Q: What does vdW-DF-C09 give for the neutral Cd_Te defect (next to 1 Cd and 3 Mg) in monoclinic Mg2Cd3Se3Te2 (space group Cm) (30-atom host supercell) (remark: doubtful)?
A: The M_tot per cell is 0.000 μ_B and the maximum local spin moment is 0.000 μ_B.

Q: What does r2SCAN give for Ca substituting for Na in NaLi2LaBi2 (space group C2/m) (1 in 4) (remark: doubtful)?
A: The M_tot per cell is 0.332 μ_B and the maximum local spin moment is 0.044 μ_B.

Q: What does TASK give for Nb substituting for Ti in Cr2TiO4 (space group C2/c) (1 in 4)?
A: The M_tot per cell is 1 μ_B and the maximum local spin moment is 3.782 μ_B.

Q: What does r2SCAN give for the C_O defect (next to 3 Al) in orthorhombic MgAl2O4 (space group Cmcm) (4.17% C substitution)?
A: The M_tot per cell is 2 μ_B and the maximum local spin moment is 1.067 μ_B.

Task: estimate the optB88-vdW result for the Ti_As defect (6-fold site) in monoclinic As2Se3 (space group C2/m) (12.5% Ti substitution) (remark: doubtful: the moment doesn't fit the electron count, so bands are partly filled on this k-mesh).
Answer: M_tot per cell 0.720 μ_B and maximum local spin moment 0.573 μ_B

Q: What does r2SCAN+rVV10 give for the Ga_Sn defect in cubic Zr3SnO8 (space group P-43m) (1-in-4 replacement)?
A: The M_tot per cell is 1 μ_B and the maximum local spin moment is 0.086 μ_B.

Task: estimate the PBEsol result for the I_Te defect (site 5 of 5) in trigonal Be3Zn3SeTe5 (space group P3m1) (1-in-15 replacement) (remark: doubtful).
Answer: M_tot per cell 0.456 μ_B and maximum local spin moment 0.032 μ_B

Q: What does r2SCAN+rVV10 give for the Ni_C defect in cubic CuBC4N4 (space group P-43m) (1-in-16 replacement)?
A: The M_tot per cell is 2 μ_B and the maximum local spin moment is 0.773 μ_B.

Task: estimate the r2SCAN result for the Mn_Si defect in wurtzite-stannite Cu2HgSiS4 (1-in-4 replacement).
Answer: M_tot per cell 3 μ_B and maximum local spin moment 3.715 μ_B

Task: estimate the r2SCAN result for Re substituting for Ta in M-type GdTaO4 (space group C2/c) (12.5% Re).
Answer: M_tot per cell 58 μ_B and maximum local spin moment 6.938 μ_B

Task: estimate the sX-LDA result for the Sb_Te defect (3-fold site) in monoclinic LaMnOTe2 (space group C2/m) (1-in-12 replacement) (remark: not the ground state).
Answer: M_tot per cell 26.21 μ_B and maximum local spin moment 4.650 μ_B

Task: estimate the r2SCAN result for the As_S defect in rhombohedral KScS2 (space group R-3m) (1-in-14 replacement).
Answer: M_tot per cell 1 μ_B and maximum local spin moment 0.410 μ_B

Q: What does r2SCAN give for Bi substituting for Al in RuAl2 (space group I4/mmm) (1 in 18) (remark: doubtful)?
A: The M_tot per cell is 2.002 μ_B and the maximum local spin moment is 0.278 μ_B.

Task: estimate the BLYP result for the Ga_Si defect in monoclinic SiP2O7 (space group P21/c) (1-in-4 replacement) (remark: doubtful).
Answer: M_tot per cell 0.478 μ_B and maximum local spin moment 0.046 μ_B

Task: estimate the HSE06 result for the Sb_Se defect (next to 1 Li and 3 Zn) in trigonal LiTlZnSe2 (space group P3m1) (1-in-12 replacement) (remark: doubtful).
Answer: M_tot per cell 0.500 μ_B and maximum local spin moment 0.172 μ_B

Task: estimate the r2SCAN result for the F_S defect in a sheet of In2TeS (1-in-9 replacement) (remark: doubtful).
Answer: M_tot per cell 0.500 μ_B and maximum local spin moment 0.025 μ_B

Q: What does HSE06 give for Mn substituting for Sb in Ag2SnSbTe4 (space group P2/m) (1 in 4)?
A: The M_tot per cell is 4.412 μ_B and the maximum local spin moment is 4.642 μ_B.

Task: estimate the HISS result for the Bi_S defect in a sheet of GdSI (1-in-12 replacement) (remark: doubtful: the run may have ended in a false, metastable or unconverged electronic or spin state).
Answer: M_tot per cell 85 μ_B

Task: estimate the r2SCAN+D3(BJ) result for the Ba_La defect in rhombohedral Rb3LaCl6 (space group R-3) (1-in-4 replacement).
Answer: M_tot per cell 1 μ_B and maximum local spin moment 0.128 μ_B

Q: What does LDA give for the Sb_Cd defect (site 4 of 4) in orthorhombic Cd4Zn3Te7 (space group Imm2) (1-in-8 replacement) (remark: doubtful: the moment doesn't fit the electron count, so bands are partly filled on this k-mesh)?
A: The M_tot per cell is 0.869 μ_B and the maximum local spin moment is 0.553 μ_B.

Q: What does MS1 give for Ga substituting for Zn in ZnAl2Te4 (space group P-42m) (1 in 4)?
A: The M_tot per cell is 0.926 μ_B and the maximum local spin moment is 0.204 μ_B.